triclinic CaZrSiGeO7 in P1 by r2SCAN meta-GGA => volume of the conventional unit cell (Z = 1) 142.6 Å³
tetragonal GeCl2F in I4/mmm by PET-MAD-S 1.6 (machine-learned potential) => volume of the conventional unit cell (16 atoms) 390.7 Å³
trigonal Sn3Se4Te2 in P-3m1 by rev-vdW-DF2 => volume of the conventional unit cell (9 atoms) 251.4 Å³
AgTl3P2Se2 in P-4m2 by r2SCAN meta-GGA => volume of the conventional unit cell 227.7 Å³, number of atoms in the cell 8
orthorhombic SmFeC2 in Amm2 by r2SCAN meta-GGA => volume of the conventional unit cell (Z = 2) 104.8 Å³
monoclinic Sc7Ru3 in C2/m by r2SCAN meta-GGA => volume of the conventional unit cell 385.4 Å³, number of atoms in the cell 20
CuCdFeF6 in P-31c by PBE+U => volume of the conventional unit cell 246.1 Å³, number of formula units Z 2, volume per atom 13.67 Å³
C8H20N2O10 in P21/c by r²SCAN+rVV10 => volume of the conventional unit cell (80 atoms) 655.2 Å³
orthorhombic SmCrS3 in Pnma by r2SCAN meta-GGA => volume of the conventional unit cell 375.2 Å³, number of formula units Z 4
trigonal TlVW2O8 in P-3m1 by r²SCAN+U => volume of the conventional unit cell 209.0 Å³, number of formula units Z 1
monoclinic C7H6N2O3S2 in C2/c by r²SCAN+rVV10 => volume of the conventional unit cell (160 atoms) 1630 Å³
MgSc2Cd in P4/mmm by HSE06 hybrid DFT => volume of the conventional unit cell 89.78 Å³, number of formula units Z 1
orthorhombic YHfFe2Co2 in Imm2 by DFT (PBE) => volume of the conventional unit cell 177.3 Å³, number of formula units Z 2, volume per atom 14.78 Å³
Zn5In2TeSe7 in Cm by HSE06 hybrid DFT => volume of the conventional unit cell 774.5 Å³, number of formula units Z 2
Y2ScInN4 in R3m by DFT (PBEsol) => volume of the conventional unit cell (hexagonal axes) 313.7 Å³, number of formula units Z 3, volume per atom 13.07 Å³
orthorhombic SrAu2SnS4 in I222 by HSE06 hybrid DFT => volume of the conventional unit cell (Z = 2) 425.4 Å³
orthorhombic DyPdSb in Pnma by r2SCAN meta-GGA => volume of the conventional unit cell (Z = 4) 264.0 Å³
hexagonal CaAuBi in P63/mmc by r2SCAN meta-GGA => volume of the conventional unit cell (Z = 2) 164.1 Å³, volume per atom 27.34 Å³
Cd4MgS4Se in R3m by DFT (PBEsol) => volume of the conventional unit cell (hexagonal axes, 30 atoms) 747.6 Å³
orthorhombic N in C2221 by r²SCAN+D3(BJ)-ATM => volume of the conventional unit cell 173.2 Å³, number of atoms in the cell 8, volume per atom 21.65 Å³
Pd2NiAg2Cu7 in Pmm2 by DFT-LDA => volume of the conventional unit cell 147.3 Å³, number of atoms in the cell 12
orthorhombic Cu2Si in Immm by r2SCAN meta-GGA => volume of the conventional unit cell 71.58 Å³, number of formula units Z 2
rhombohedral Ag2InSnSb2 in R3m by rev-vdW-DF2 => volume of the conventional unit cell (hexagonal axes) 483.4 Å³, number of formula units Z 3, volume per atom 26.86 Å³
cubic Sr3SnSe4 in Pm-3m by r2SCAN meta-GGA => volume of the conventional unit cell (Z = 1) 241.3 Å³
Cd2AsCl in P-4m2 by r2SCAN meta-GGA => volume of the conventional unit cell (4 atoms) 115.1 Å³
tetragonal ZnBe4Te5 in I-4 by HSE06 hybrid DFT => volume of the conventional unit cell 470.6 Å³, number of formula units Z 2
tetragonal SrMg3La2 in P4/mmm by optPBE-vdW => volume of the conventional unit cell 197.5 Å³, number of formula units Z 1
orthorhombic BaPbHfZrO6 in Pmmm by DFT (PBEsol) => volume of the conventional unit cell 142.8 Å³, number of formula units Z 1
Mn2PAs in P-6m2 by RPBE (remark: doubtful) => volume of the conventional unit cell 60.20 Å³, number of atoms in the cell 4, volume per atom 15.05 Å³
monoclinic HfNbAl6 in C2/m by PET-OMat-S (machine-learned potential) => volume of the conventional unit cell (Z = 2) 266.1 Å³
Hf2C in P-3m1 by DFT (PBEsol) => volume of the conventional unit cell 48.21 Å³, number of formula units Z 1
Rb3Mn2F7 in I4/mmm by r²SCAN+U => volume of the conventional unit cell 401.3 Å³, number of atoms in the cell 24, volume per atom 16.72 Å³